DFT results

At the HSEsol level, Br2FeI2Li (space group C2) shows a magnetic moment of 0.00 μB/formula unit.
According to DFT-LDA, the iron cobalt silicide FeCoSi (space group P63/mmc) has a total magnetic moment per formula unit of 1.76 μB.
According to r2SCAN+rVV10, Gd2Os intermetallic (space group P-3m1) has a total magnetic moment per formula unit of 0.00 Bohr magnetons.
At the optB86b-vdW level, CaO2 (space group P63/mmc) shows a net magnetisation of 0.00 μB per formula unit.
At the r2SCAN+rVV10 level, CuI6ORu2 (space group Pc) (remark: the magnetic order is undecided) shows a net moment per formula unit of 0.85 μB.
At the r²SCAN level, YMgO (space group Cmce) shows a total magnetic moment per formula unit of 0.00 μB.
At the r²SCAN level, CrRh4AgGa2 intermetallic (space group P4/mmm) shows a net magnetisation of 0.00 μB per formula unit.
According to r²SCAN, BLiTe2 (space group I-42d) has a magnetic moment of 0.00 μB/formula unit.
At the HSE level, the sodium copper sulfide Na6CuS4 (space group P63mc) (remark: another spin order may be lower) shows a total magnetic moment of 1.00 μB/formula unit.
According to PBE+U, Ca3FMnO4 (space group Cc) (remark: another spin order may be lower) has a total magnetic moment per formula unit of 4.00 Bohr magnetons.
According to r²SCAN, Zr4RhPd intermetallic (space group I422) has a total spin moment of 0.00 μB/formula unit.
According to PBEsol+SOC, BaO6RuSrTi (space group F-43m) (remark: another spin order may be lower) has a magnetic moment of 1.95 μB per formula unit.
According to r²SCAN, YbCu3Mn4O12 (space group Im-3) (remark: the magnetic order is undecided) has a total spin moment per formula unit of 9.0 μB.
At the r2SCAN+rVV10 level, MgS4Sb2 (space group R-3m) shows a net magnetic moment of 0.00 μB/formula unit.
According to r2SCAN+rVV10, NaGe (space group C2/c) has a total spin moment per formula unit of 0.00 μB.
At the DFT-LDA level, ZrIr intermetallic (space group Pm-3m) shows a magnetic moment of 0.00 μB/formula unit.
According to GGA-PBEsol, MnCo2Pb intermetallic (space group Fm-3m) has a net moment per formula unit of 5.09 μB.
According to r2SCAN+U, La3YCr4O16 (space group P-4m2) has a net magnetic moment of 0.00 μB/formula unit.
At the r2SCAN-L level, the zinc chromium fluoride ZnCrF6 (space group R-3) shows a total spin moment of 2.0 μB/formula unit.
According to GGA-PBEsol, Cs2F2I4Ru (space group I4/mmm) (remark: another spin order may be lower) has a net magnetic moment of 2.00 μB per formula unit.
According to r2SCAN+U, the magnesium vanadium oxide Mg2VO4 (space group I41/amd) (remark: the magnetic order is undecided) has a net moment of 1.00 μB/formula unit.
According to r²SCAN, Ni8Ga (space group I4/mmm) has a total magnetic moment of 4.27 μB per formula unit.
At the BEEF-vdW level, the cerium silicide CeSi (space group Pnma) shows a total magnetic moment of 1.3 μB per formula unit.
At the GGA-PBEsol level, MnGa12 intermetallic (space group Im-3) shows a net magnetic moment of 0.43 μB/formula unit.